DFT results

OFR2 gives NiAuBi2 in P-3m1 a volume of the unit cell of 87.86 Å³ and a number of formula units Z of 1. DFT (PBEsol) gives TiNi6In in P4/mmm a unit-cell volume of 94.80 Å³ and a number of atoms in the cell of 8. r2SCAN+rVV10 predicts that HgGeS in Imm2 has a unit cell volume of 298.9 Å³ and a number of formula units Z of 4. r2SCAN+rVV10 gives Fr3OAt in P63/mmc a volume of the conventional unit cell of 425.4 Å³ and a number of atoms in the cell of 10. rev-vdW-DF2 predicts that TaSeS in R-3m has a cell volume V (hexagonal axes) of 376.1 Å³ and a number of atoms in the cell of 18. r2SCAN meta-GGA gives Sc3As2Te in I4/mmm a volume of the unit cell (12 atoms) of 265.7 Å³. optB88-vdW gives Zn2InPN4 in I-4 a cell volume V (16 atoms) of 192.0 Å³ and a volume per atom of 12.00 Å³. MACE-MPA-0 (machine-learned potential) predicts that spinel MgIn2O4 in Fd-3m has a conventional cell volume (Z = 8) of 737.5 Å³.